First-principles data

[r2SCAN+rVV10 and r2SCAN] kaolinite Al2Si2O5(OH)4: dominant Raman mode frequency = 3814 cm^-1, area percentage of the strongest Raman peak = 29, Raman scattering efficiency S of the strongest mode = 42 ×10⁻⁹ per cm per sr, sum of the scattering efficiencies of all Raman lines = 140 ×10⁻⁹ per cm per sr, mean ε_∞ = 2.47
[r2SCAN+U] CoGeF6 (R-3) (remark: without LO-TO splitting): top zone-centre optical mode = 656 cm^-1
[r2SCAN+rVV10] ordered Cd0.5Zn0.5Te0.5Se0.5 (Cc): single-crystal elastic constant C46 = -0.1 GPa
[r2SCAN+U] BiNi2BP2O10 (P21/m): average phonon frequency of the Bi atoms = 106 cm^-1, average phonon frequency of the Ni atoms = 203 cm^-1, average phonon frequency of the B atoms = 824 cm^-1, average phonon frequency of the P atoms = 650 cm^-1, average phonon frequency of the O atoms = 530 cm^-1
[r2SCAN+rVV10] CdSb2 (I4122), at 300 K: κ_L along a in a single 100 nm grain = 0.81 W/(m K), κ_L ∥ b (within one 100 nm grain) = 0.81 W/(m K), lattice thermal conductivity along the c axis within a single 100 nm grain = 1.8 W/(m K)
[HSE] Fe3RhIr (Cmcm): calculated E_g = 0.00 eV
[r²SCAN] CuInAl4Se8 (C2): gravimetric heat capacity at constant volume (298 K) = 0.348 J/g·K
[GGA-PBEsol] Na2CaGeCl6 (R3), under biaxial strain of -0.75% in the (0001) plane: atomic volume = 25.1 Å³/atom
[r2SCAN+U] V2MoF8 (C2/m): electric field gradient V_zz at V = 1.58 ×10²¹ V/m², electric field gradient asymmetry η at the vanadium nucleus = 0.10, V quadrupolar coupling magnitude = 1.99 MHz, V NQR frequency ν_NQR (highest line) = 0.426 MHz, electric field gradient V_zz at Mo = 3.60 ×10²¹ V/m², electric field gradient asymmetry η at the molybdenum nucleus = 0.35
[GGA-PBEsol] NdSeF (P4/nmm): total magnetic moment per atom = 1.00 μB per atom
[r2SCAN+rVV10] CaInSnBi (Pmmm): color coordinate L* = 89, a* value = -1, CIELAB b* = 3, chroma (C*_ab) = 3
[r²SCAN] ordered CaMg0.5Zn1.5Si2 (P-4m2): heat of formation = -0.30 eV atom⁻¹
[r2SCAN+rVV10] BaInBi2 (C2/c): DOS at the Fermi level = 0.35 per eV per atom
[HSE] CuAlSeS (I212121), Si incorporated on the Al sublattice: (+1/-1) defect level above the top of the valence band = 2.05 eV, (+1/-1) defect level below the bottom of the conduction band = 0.57 eV
[BLYP] spessartine garnet Mn3Al2Si3O12 (remark: in its own antiferromagnetic order): total magnetic moment per atom = 0.00 μB per atom
[r2SCAN with HSE06 band edges] Ca3HfZr2N6 (C2/m), Hf vacancy, in the growth that favours it most (remark: further charges may be stable): energy of formation for net charge +2 with the electron chemical potential at the VBM = 4.98 eV, energy of formation for net charge 0 with the electron chemical potential at the VBM = 7.18 eV, energy of formation for net charge -2 with the electron chemical potential at the VBM = 9.13 eV, energy of formation for net charge -4 with the electron chemical potential at the VBM = 10.10 eV
[r²SCAN] Sc4GeTe3 (Pm-3m), +2% biaxial strain in the (001) plane: density of states within about 0.2 eV of the Fermi energy = 0.488 states/eV per atom, energy difference ΔE with respect to the unstrained lattice = 9.643 meV atom⁻¹, direction-averaged in-plane stress σ_ip (positive for tension) = 3.152 GPa
[r²SCAN] Mg2Cu3In3 (P63/mcm): plasma energy ħω_p = 6.35 eV, r.m.s. Fermi speed = 9.96 ×10⁵ m/s, ρ_0 × λ = 12.8 ×10⁻¹⁶ Ω m², min. plasma freq. = 5.98 eV, maximum Drude plasma frequency = 7.04 eV, product of resistivity and electron mean free path along the most favourable axis = 11.1 ×10⁻¹⁶ Ω m²
[r²SCAN] Zr2MoMg (P4/mmm): 300 K lattice-scattering resistivity in the basal plane = 38.96 μΩ-cm, phonon contribution to the c-axis resistivity at 300 K = 44.90 μΩ-cm, EPC constant λ = 0.687, electron mean free path at 300 K = 3.551 nm
[r2SCAN+rVV10] Ca3Zn2Sb4 (C2/m): plasma energy ħω_p = 1.74 eV, r.m.s. Fermi speed = 4.35 ×10⁵ m/s, ρ_0 × λ = 75.6 ×10⁻¹⁶ Ω m², min. plasma freq. = 0.85 eV, maximum Drude plasma frequency = 2.18 eV, product of resistivity and electron mean free path along the most favourable axis = 51.5 ×10⁻¹⁶ Ω m²
[r2SCAN shifted to the HSE06 gap with spin–orbit coupling] PbIn2ThTe4 (P2/m): refractive index n for 589 nm light polarised at 50° to the c axis = 4.32, refractive index n_b at 589 nm = 4.42, principal refractive index at 589 nm (32° from a) = 4.99
[r2SCAN+rVV10] CuAu-I ordered In0.5Ga0.5As, T = 600 K: lattice component of thermal conductivity (κ_l) = 9.1 W/(m K), lattice thermal conductivity without isotope scattering = 9.1 W/(m K), polycrystalline lattice thermal conductivity (100 nm grain size) = 4.8 W/(m K), lattice thermal diffusivity = 5.6 mm²/s, C_V/V = 1.62 MJ/(m³ K), heat-capacity-weighted anharmonic phonon linewidth as a percentage of frequency = 1.9
[r²SCAN] Fe2CoGe (F-43m): atomic volume = 11.5 Å³/atom
[r²SCAN] La3Al2Si4 (C2/m): reflectance trough wavelength = 480 nm, R_min at the reflectivity dip = 38 %